Calculated properties

Q: What does DFT (PBE) give for LaRuSn2 (space group Cmcm)?
A: The total magnetic moment is 0.00 μB/formula unit.

Task: estimate the r2SCAN meta-GGA result for GaNbTe (space group P4/nmm, #129).
Answer: total magnetic moment 0.00 μB/formula unit

Q: What does HISS give for AgTi (space group Pmma, #51) (remark: another spin order may be lower)?
A: The total magnetic moment is 1.70 μB/formula unit.

Task: estimate the HSE06 hybrid DFT result for Co2GaLiO4 (space group I-42m, #121).
Answer: total magnetic moment 0.00 μB/formula unit

Task: estimate the r2SCAN meta-GGA result for B6Be13C2Si3 (space group P-4m2, #115).
Answer: total magnetic moment 0.00 μB/formula unit

Task: estimate the r2SCAN meta-GGA result for GaSi5 (space group Cmce, #64).
Answer: total magnetic moment 0.00 μB/formula unit

Task: estimate the mBEEF result for alpha-O4Sr2V (remark: other calculations of this phase find no net moment).
Answer: total magnetic moment 1.00 μB/formula unit

Q: What does SCAN give for TiTaO2 (space group R-3m)?
A: The total magnetic moment is 0.00 μB/formula unit.

Task: estimate the r2SCAN meta-GGA result for C2W3 (space group Pm, #6).
Answer: total magnetic moment 0.00 μB/formula unit

Task: estimate the r2SCAN+SOC result for CrMoSi4C6 (space group P3m1) (remark: another spin order may be lower).
Answer: total magnetic moment 2.04 μB/formula unit

Task: estimate the r2SCAN+U result for Br8Pb2RbU (space group P2/m, #10).
Answer: total magnetic moment 3.0 μB/formula unit

Task: estimate the DFT (PBE) result for CTa2W (space group P-3m1, #164).
Answer: total magnetic moment 0.00 μB/formula unit

Q: What does OFR2 give for MgNiO2 (space group P4/mmm, #123) (remark: other calculations of this phase find no net moment)?
A: The total magnetic moment is 1.99 μB/formula unit.

Task: estimate the r2SCAN meta-GGA result for CoCuLa2N (space group P4/mmm, #123).
Answer: total magnetic moment 0.00 μB/formula unit

Task: estimate the r2SCAN+rVV10 result for Cu3CrI4Br2 (space group P1).
Answer: total magnetic moment 3.0 μB/formula unit

Q: What does r2SCAN+rVV10 give for CaNaP (space group Pnma, #62)?
A: The total magnetic moment is 0.00 μB/formula unit.

Task: estimate the DFT (PBE) result for GaIrLiTa (space group F-43m, #216).
Answer: total magnetic moment 0.00 μB/formula unit

Task: estimate the r2SCAN meta-GGA result for Ca2Zr3O8 (space group P-1).
Answer: total magnetic moment 0.00 μB/formula unit

Task: estimate the r2SCAN meta-GGA result for Ag3Li2Ti (space group P4/nmm, #129).
Answer: total magnetic moment 0.00 μB/formula unit

Task: estimate the r2SCAN+U result for CoO5Si2 (space group Cccm, #66).
Answer: total magnetic moment 0.00 μB/formula unit

Q: What does r2SCAN+rVV10 give for BBeS2 (space group I-42m, #121)?
A: The total magnetic moment is 0.00 μB/formula unit.

Q: What does r2SCAN meta-GGA give for Hf2Hg (space group P6_3/mmc, #194)?
A: The total magnetic moment is 0.00 μB/formula unit.

Q: What does HSE06 hybrid DFT give for Ca4O5Sr (space group I4/m, #87)?
A: The total magnetic moment is 0.00 μB/formula unit.

Task: estimate the r2SCAN+rVV10 result for BaNiC2 (space group I-4m2).
Answer: total magnetic moment 0.00 μB/formula unit

Task: estimate the PW91 result for Co4Fe2SbSi (space group R-3m, #166) (remark: another spin order may be lower).
Answer: total magnetic moment 9.61 μB/formula unit

Q: What does r2SCAN+rVV10 give for AuCl3Rb (space group P4_2/mnm, #136)?
A: The total magnetic moment is 0.00 μB/formula unit.

Q: What does optB86b-vdW give for GaPtSr2 (space group R3m, #160)?
A: The total magnetic moment is 0.00 μB/formula unit.

Q: What does r2SCAN meta-GGA give for AsMgPSn (space group Pna2_1, #33)?
A: The total magnetic moment is 0.00 μB/formula unit.

Q: What does r2SCAN+rVV10 give for Cl6CsIn2Np (space group R3, #146)?
A: The total magnetic moment is 4.0 μB/formula unit.

Q: What does r2SCAN+U+rVV10 give for Br5CuFeTl (space group C2/c, #15)?
A: The total magnetic moment is 5.00 μB/formula unit.

Q: What does r2SCAN+D4 give for CCl2N2S2 (space group P2_1/m, #11)?
A: The total magnetic moment is 0.00 μB/formula unit.

Task: estimate the r2SCAN meta-GGA result for Ce6GdTh (space group I4mm, #107).
Answer: total magnetic moment 7.47 μB/formula unit